## Fd-3m Ge(100)/I-42d MgGeP2(001) junction
DFT-HSE06 results
remark: this method missed its lab check
ΔE_v (Ge relative to MgGeP2): 1.22 eV
ΔE_c (Ge relative to MgGeP2): -0.15 eV

## I4mm Pb2ZrTiO6(110) [perovskite (100)] on Ibam SiSe2(010)
r2SCAN+rVV10 with HSE06 band edges results
ΔE_v (Pb2ZrTiO6 relative to SiSe2): 1.23 eV

## I222 Ag2BaSnSe4(010)/R-3m KYS2(0001) junction
r2SCAN+rVV10 with HSE06 band edges results
ΔE_v (Ag2BaSnSe4 relative to KYS2): -0.65 eV
ΔE_c (Ag2BaSnSe4 relative to KYS2): -3.02 eV

## I4/mmm Bi2O2Se(101) on R-3m YOF(0001)
r2SCAN+rVV10 with HSE06 band edges results
ΔE_v (Bi2O2Se relative to YOF): 2.87 eV
ΔE_c (Bi2O2Se relative to YOF): -2.84 eV

## P4mm PbTiO3(210)/I-42d MgSiAs2(001) junction
r2SCAN+rVV10 with HSE06 band edges results
ΔE_v (PbTiO3 relative to MgSiAs2): -0.901 eV
ΔE_c (PbTiO3 relative to MgSiAs2): 0.200 eV

## P63/mmc WSe2(0001) on R-3c Ga2O3(0001)
r2SCAN+rVV10 with HSE06 band edges results
ΔE_v (WSe2 relative to Ga2O3): 2.14 eV
ΔE_c (WSe2 relative to Ga2O3): -1.08 eV

## Pnma SrV2O6(100)/R-3m SnSb2Te4(0001) junction
r2SCAN+rVV10 with HSE06 band edges results
ΔE_v (SrV2O6 relative to SnSb2Te4): -3.79 eV
ΔE_c (SrV2O6 relative to SnSb2Te4): 0.20 eV

## I-42d AgGaS2(103)/I-42d AgAlSe2(103) junction
r2SCAN+rVV10 with dielectric-dependent hybrid r2SCAN band edges results
remark: not checked against measurements
ΔE_v (AgGaS2 relative to AgAlSe2): -0.09 eV
ΔE_c (AgGaS2 relative to AgAlSe2): -0.22 eV